Calculated properties

Crystal & Space group & Case & Theory & Result \\
\hline
BaMgSe2 & Cmcm & holes & r²SCAN+SOC & Seebeck coefficient at 300 K and a carrier concentration of 1e+18 cm⁻³ 518 μV/K; Seebeck coefficient at 300 K and a carrier concentration of 1e+19 cm⁻³ 323 μV/K; Seebeck coefficient at 300 K and a carrier concentration of 1e+20 cm⁻³ 150 μV/K; Seebeck coefficient at 300 K and a carrier concentration of 1e+21 cm⁻³ 48 μV/K \\
KLi6BiO6 & R-3m, #166 & - & r²SCAN & electric field gradient V_zz at O 9.10 ×10²¹ V/m²; asymmetry parameter η of the O EFG tensor 0.17; magnitude of C_Q(O) 5.64 MHz; position of the highest-frequency peak in the oxygen NQR spectrum 1.68 MHz \\
P63mc CdSe(10-10) on Pm-3m BaZrO3(100) & - & - & r²SCAN+rVV10 & work of separation 0.64 J/m2; smallest cross-interface atomic separation 2.20 Å; interface dipole potential 2.52 eV \\
MnP-type ZrTe & - & (101) surface plane & r²SCAN & r2SCAN energy change on adsorption of N2 without dissociation -1.90 eV \\
LaRuCoSi2 & I-4m2, #119 & - & GGA-PBEsol & average volume per atom 16.5 A^3/atom \\
CaAgAsO4 & Cmcm & - & HSE & calculated minimum direct band gap 4.10 eV; calculated band gap in the presence of spin-orbit coupling 3.10 eV \\
Pt2Pd2CoNi3 & C2/m, #12 & - & PBEsol+DMFT & largest persistent d-electron local moment in the paramagnet 1.807 Bohr magnetons; maximum instantaneous local moment of a d shell 2.006 Bohr magnetons \\
Si2N2O & Cmc21 & B on Si's site next to P on Si's site & r²SCAN & charge-state transition level (+/0) referenced to the VBM -0.18 eV; charge-state transition level (0/2−) referenced to the VBM 4.56 eV \\
Sc4TaN5 & Immm, #71 & - & the Boltzmann equation for a metal (r²SCAN, scaled by Ziman's formula, with PBEsol's spin-orbit correction) & phonon-limited resistivity at 77 K from the Ziman formula (r2SCAN, including any spin-orbit correction) 7.74 μΩ·cm \\
SrLaPS & R3m, #160 & - & r²SCAN+rVV10 & electron band mass 0.39 m₀ \\
MnAu6 & P4/mmm, #123 & - & r²SCAN & resistivity–mean free path product along the worst axis 18.3 ×10⁻¹⁶ Ω m² \\
CoTcF6 & R-3, #148 & - & r²SCAN+U & average volume per atom 13.1 A^3/atom \\